DFT results

crystal & symmetry & functional & n_∞ & high-frequency relative permittivity & n at 589 nm & long-wavelength refractive-index anisotropy & Δn at 589 nm & E_onset (direct absorption, α = 1/μm) [eV] \\
\hline
Ca2YMoO6 & P2_1/c & r2SCAN+U shifted to the HSE06 gap & 2.16 & 4.66 & 2.12 & 0.077 & 0.115 & 1.85 \\